Q: What does HSE06+D3 give for SbAsS3 (space group No. 62)?
A: The cell volume is 442.6 Å³ and the number of atoms in the cell is 20.

Task: estimate the r²SCAN+rVV10 result for strontium calcium bromide (Sr2CaBr6) (space group No. 58).
Answer: unit cell volume (Z = 2) 637.4 Å³

Task: estimate the WC result for sodium telluride (Na2Te) (space group No. 194).
Answer: cell volume 165.5 Å³ and number of formula units Z 2

Task: estimate the r2SCAN result for copper gold vanadium selenide (Cu2AuVSe4) (space group No. 164).
Answer: cell volume V (Z = 1) 169.7 Å³ and volume per atom 21.21 Å³

Q: What does SevenNet-l3i5 (machine-learned potential) give for Ni4MgSi (space group P-6m2)?
A: The unit-cell volume (6 atoms) is 69.71 Å³.

Task: estimate the SevenNet-0 (machine-learned potential) result for Cu3Si (space group P63/mmc).
Answer: unit-cell volume 95.68 Å³ and number of atoms in the cell 8

Task: estimate the r2SCAN result for titanium nitride (Ti12N) (space group No. 162).
Answer: unit cell volume (Z = 1) 211.5 Å³

Task: estimate the PET-OMAD-S (machine-learned potential) result for the Sc-Ru-Au compound Sc2RuAu (space group No. 131).
Answer: unit cell volume (16 atoms) 275.7 Å³ and volume per atom 17.23 Å³